DFT results

Crystal	Symmetry	Theory	Result
intermetallic Y2Pd4ZnSn3	P-4m2	r²SCAN	yttrium electric field gradient (Vzz) 3.57 ×10²¹ V/m²; ηQ(Y) 0.32; zinc electric field gradient (Vzz) -1.09 ×10²¹ V/m²; ηQ(Zn) 0.00; magnitude of CQ(Zn) 3.21 MHz; position of the highest-frequency peak in the zinc NQR spectrum 0.963 MHz
SmCoSi3	I4mm	r²SCAN	cobalt electric field gradient (Vzz) -1.71 ×10²¹ V/m²; ηQ(Co) 0.00; magnitude of CQ(Co) 17.3 MHz; position of the highest-frequency peak in the cobalt NQR spectrum 3.71 MHz
B2Se4Sr	Cc	r²SCAN	strontium electric field gradient (Vzz) -3.34 ×10²¹ V/m²; ηQ(Sr) 0.77; magnitude of CQ(Sr) 24.6 MHz; position of the highest-frequency peak in the strontium NQR spectrum 3.90 MHz
strontium iron molybdenum oxide	C2/m	r2SCAN+U	molybdenum electric field gradient (Vzz) 9.12 ×10²¹ V/m²; ηQ(Mo) 0.53; magnitude of CQ(Mo) 4.85 MHz; position of the highest-frequency peak in the molybdenum NQR spectrum 1.39 MHz
manganese iron boride MnFe3B4	Pmm2	r²SCAN	manganese electric field gradient (Vzz) 0.58 ×10²¹ V/m²; ηQ(Mn) 0.08; magnitude of CQ(Mn) 4.63 MHz; position of the highest-frequency peak in the manganese NQR spectrum 1.39 MHz
Br2Cl4Cs2Mo	I4/mmm	r2SCAN+U+rVV10	cesium electric field gradient (Vzz) 3.26 ×10²¹ V/m²; ηQ(Cs) 0.00; magnitude of CQ(Cs) 0.271 MHz; position of the highest-frequency peak in the cesium NQR spectrum 0.058 MHz; molybdenum electric field gradient (Vzz) -13.0 ×10²¹ V/m²; ηQ(Mo) 0.00
Cs2KAlP2	Ibam	r2SCAN+rVV10	phosphorus electric field gradient (Vzz) -3.51 ×10²¹ V/m²; ηQ(P) 0.14
TlCuAsSe3	P21/m	r2SCAN+rVV10	thallium electric field gradient (Vzz) -4.66 ×10²¹ V/m²; ηQ(Tl) 0.05; copper electric field gradient (Vzz) 3.89 ×10²¹ V/m²; ηQ(Cu) 0.88; magnitude of CQ(Cu) 20.7 MHz; position of the highest-frequency peak in the copper NQR spectrum 11.6 MHz
intermetallic YPd8In2	C2/m	r²SCAN	yttrium electric field gradient (Vzz) 0.41 ×10²¹ V/m²; ηQ(Y) 0.04; indium electric field gradient (Vzz) -4.92 ×10²¹ V/m²; ηQ(In) 0.47; magnitude of CQ(In) 91.8 MHz; position of the highest-frequency peak in the indium NQR spectrum 15.0 MHz
Ag2SnTeO6	C2/m	r²SCAN	silver electric field gradient (Vzz) -4.53 ×10²¹ V/m²; ηQ(Ag) 0.45; tin electric field gradient (Vzz) -0.71 ×10²¹ V/m²; ηQ(Sn) 0.79; tellurium electric field gradient (Vzz) 1.26 ×10²¹ V/m²; ηQ(Te) 0.88
niobium beryllium boride Nb2BeB	Amm2	r²SCAN	beryllium electric field gradient (Vzz) 0.09 ×10²¹ V/m²; ηQ(Be) 0.84; magnitude of CQ(Be) 0.110 MHz; position of the highest-frequency peak in the beryllium NQR spectrum 0.061 MHz; boron electric field gradient (Vzz) -0.03 ×10²¹ V/m²
bismuth chromium sulfide BiCrS2	P2/c	r²SCAN	bismuth electric field gradient (Vzz) 74.3 ×10²¹ V/m²; ηQ(Bi) 0.01; magnitude of CQ(Bi) 758 MHz; position of the highest-frequency peak in the bismuth NQR spectrum 126 MHz; chromium electric field gradient (Vzz) 1.13 ×10²¹ V/m²; ηQ(Cr) 0.10
yttrium chromium protactinium oxide YCrPaO6	P312	r²SCAN	yttrium electric field gradient (Vzz) 7.95 ×10²¹ V/m²; ηQ(Y) 0.00; chromium electric field gradient (Vzz) 8.88 ×10²¹ V/m²; ηQ(Cr) 0.00; magnitude of CQ(Cr) 32.2 MHz; position of the highest-frequency peak in the chromium NQR spectrum 16.1 MHz
C28H22Cl2N4O8Re2	P-1	r2SCAN+rVV10	rhenium electric field gradient (Vzz) 10.2 ×10²¹ V/m²; ηQ(Re) 0.95; magnitude of CQ(Re) 477 MHz; position of the highest-frequency peak in the rhenium NQR spectrum 127 MHz; chlorine electric field gradient (Vzz) 13.6 ×10²¹ V/m²; ηQ(Cl) 0.06
Ra3MgTa2O9	P-3m1	r²SCAN	magnesium electric field gradient (Vzz) -0.13 ×10²¹ V/m²; ηQ(Mg) 0.00; magnitude of CQ(Mg) 0.624 MHz; position of the highest-frequency peak in the magnesium NQR spectrum 0.187 MHz; tantalum electric field gradient (Vzz) 3.26 ×10²¹ V/m²; ηQ(Ta) 0.00
calcium rhodium platinum nitride Ca2RhPtN	P4/mmm	r²SCAN	nitrogen electric field gradient (Vzz) -3.81 ×10²¹ V/m²; ηQ(N) 0.00; magnitude of CQ(N) 1.88 MHz; position of the highest-frequency peak in the nitrogen NQR spectrum 1.41 MHz
intermetallic TiNb2Rh3	Cmmm	r²SCAN	titanium electric field gradient (Vzz) 1.02 ×10²¹ V/m²; ηQ(Ti) 0.16; magnitude of CQ(Ti) 6.12 MHz; position of the highest-frequency peak in the titanium NQR spectrum 1.31 MHz
Ba4Nb2O12Te	R3m	r²SCAN	tellurium electric field gradient (Vzz) 7.94 ×10²¹ V/m²; ηQ(Te) 0.00
calcium yttrium scandium sulfide CaY2ScS4	P2/m	r²SCAN	calcium electric field gradient (Vzz) -0.23 ×10²¹ V/m²; ηQ(Ca) 0.27; magnitude of CQ(Ca) 0.226 MHz; position of the highest-frequency peak in the calcium NQR spectrum 0.048 MHz; scandium electric field gradient (Vzz) 0.16 ×10²¹ V/m²; ηQ(Sc) 0.94
intermetallic Ni2Ru4Pt3	C2/m	r²SCAN	nickel electric field gradient (Vzz) -1.92 ×10²¹ V/m²; ηQ(Ni) 0.59; magnitude of CQ(Ni) 7.50 MHz; position of the highest-frequency peak in the nickel NQR spectrum 3.96 MHz
intermetallic Sc4Co3Ni	P4/mmm	r²SCAN	scandium electric field gradient (Vzz) -0.17 ×10²¹ V/m²; ηQ(Sc) 0.64; magnitude of CQ(Sc) 0.909 MHz; position of the highest-frequency peak in the scandium NQR spectrum 0.186 MHz; nickel electric field gradient (Vzz) 0.88 ×10²¹ V/m²; ηQ(Ni) 0.00
C8H13Cl2N5O4Zn	P-1	r2SCAN+rVV10	zinc electric field gradient (Vzz) 2.72 ×10²¹ V/m²; ηQ(Zn) 0.07; magnitude of CQ(Zn) 8.03 MHz; position of the highest-frequency peak in the zinc NQR spectrum 2.41 MHz
sodium yttrium sulfide	R-3m	r²SCAN	sulfur electric field gradient (Vzz) -0.05 ×10²¹ V/m²; ηQ(S) 0.00; magnitude of CQ(S) 0.084 MHz; position of the highest-frequency peak in the sulfur NQR spectrum 0.042 MHz
intermetallic YSc5Au6	Immm	r²SCAN	yttrium electric field gradient (Vzz) -1.38 ×10²¹ V/m²; ηQ(Y) 0.03